First-principles data

cubic MnV in Pm-3m, #221 | r²SCAN+rVV10 | total magnetic moment per atom: 0.10 μ_B/atom
Al2O3: α-Al2O3 with 1 Hf, 2 O and 1 H added, and 1 Al removed, in charge state +2, structure 1b227a | PBEsol | energy difference ΔE with respect to the starting configuration: 0.51 eV
Ce2NCl3 in Ibam | r2SCAN (remark: the magnetic order is undecided) | maximum atomic magnetic moment μ_max: 0.94 Bohr magnetons | magnetisation μ_0M: 0.00 T | lowest energy among non-FM spin configurations, referenced to FM: 0.0 meV per magnetic atom
monoclinic Mn2KO4 in C2/c, #15 | r²SCAN+U | volumetric mass density: 4.11 g cm⁻³
HgCrF8 in R-3 | the Bethe-Salpeter equation (on r²SCAN's bands) | BSE-calculated electron–hole binding energy of the lowest-lying spin-singlet exciton: 0.530 eV | energy of the first bright exciton relative to the lowest singlet exciton: 0.000 meV | total oscillator strength per unit volume of the lowest-energy bright exciton: 0.97 per nm³ | singlet–triplet exchange splitting of the lowest exciton: 109.5 meV
orthorhombic TiZrHf3N5 in Imm2, #44 | PBE | formation energy per atom: -1.74 eV/atom
rhombohedral InBP2 in R3m, #160 | MACE-MPA-0 (machine-learned potential) | elastic stiffness c44: 23.90 GPa
hexagonal AlGaHf4C2 in P-6m2, #187 | r2SCAN | total magnetic moment per atom: 0.00 μ_B/atom